formula, symmetry, case, method, remark, formation energy [eV]
Ag1 Cr2 O8 Sc1, I-4m2, "neutral O monovacancy (3-fold site), 36 atoms per supercell, pure elements as reference", GGA-PBEsol, -, 2.63
Cd8 S4 Se1 Te3, P1, "neutral S monovacancy (site 1 of 4), 32 atoms per supercell, pure elements as reference", r²SCAN, doubtful: it includes the strain energy of another functional's geometry, 2.91
Ge2W8Se13S16, P-1, "neutral W vacancy, W-rich", r2SCAN+rVV10, -, 6.71
C3 V2 Zr2, C2/m, "neutral C monovacancy, 2a position, fractional coordinates 0, 0, 0, carbon-rich environment", r²SCAN, -, 2.32
Al5 As3 Ga1 P3, Pmm2, "neutral P monovacancy (site 2 of 3), 24 atoms per supercell, pure elements as reference", r²SCAN, doubtful: it includes the strain energy of another functional's geometry, 4.60
Fe1 Li1 O4 P1, Cmcm, "neutral O monovacancy (3-fold site), 28 atoms per supercell, pure elements as reference", r²SCAN, -, 4.77
Sn2Ge11Si3, Pm, "neutral Si vacancy (next to 1 Ge, 1 Si and 2 Sn), 32-atom cell, from the pure elements", HSE, doubtful: it includes the strain energy of another functional's geometry, 2.15
Ga2 Ni1 Pt1 Sr1, P4/nmm, "neutral Ga monovacancy (4-fold site), 30 atoms per supercell, pure elements as reference", N12, doubtful: it includes the strain energy of another functional's geometry, 1.88
In2 Mg1, I4/mmm, "neutral In monovacancy, Mg-rich case, periodic cell with 27 atoms", LDA, doubtful: it includes the strain energy of another functional's geometry, 0.41
Ag1 Al2 Cu2, P4/mbm, "neutral Cu monovacancy, 40 atoms per supercell, pure elements as reference", HSE, doubtful: it includes the strain energy of another functional's geometry, 0.31
antiperovskite Ca3SnO, Pm-3m, "neutral O vacancy, O-rich", r²SCAN, -, 7.06
In3 N2 P1, R3, "neutral P monovacancy (site 1 of 2), 24 atoms per supercell, pure elements as reference", PET-MAD-S 1.6 (machine-learned potential), -, 1.25